Calculated properties

Formula, Space group, System, Method, Result
Cu2In2Se3S, C2, -, r2SCAN meta-GGA, bulk modulus B_0 64 GPa
Cs2KRbAu2P2, Pm, -, HSE06 hybrid DFT, calculated band gap 1.41 eV
Sr2Pt4InSn3, P-4m2, -, r2SCAN meta-GGA, electron occupation of the 5d subshell per platinum atom 9.2; centroid of the occupied Pt 5d PDOS (E_F = 0) -3.32 eV; electron occupation of the 5s subshell per indium atom 1.3; centroid of the occupied In 5s PDOS (E_F = 0) -5.78 eV; electron occupation of the 5p subshell per indium atom 2.2; centroid of the occupied In 5p PDOS (E_F = 0) -3.23 eV
C11H17NO3, P1, at 2 GPa, HSE06+BSE, E_b^exc of the direct-exciton ground state 1.798 eV; photon energy of the first optically allowed exciton resonance 4.196 eV; n(589 nm) with excitonic effects 1.784
Co2Ni3Rh, C2/m, -, r2SCAN meta-GGA, net magnetization 1.21 T; electron spin polarisation at ε_F -69 %
Mn4Nb2O9, P-3c1, -, r2SCAN+U, formation energy -2.53 eV per atom
BaAgSb, P63/mmc, at 300 K, r2SCAN+rVV10, 50% quantile of the κ_L-weighted phonon frequency distribution 43 cm⁻¹; 90% quantile of the κ_L-weighted phonon frequency distribution 79 cm⁻¹
CaPdSn, Pnma, "(001) surface, ending in Ca over Pd", r2SCAN meta-GGA, "shift of the outer Ca atoms toward the vacuum, relative to the slab midplane -0.15 Å"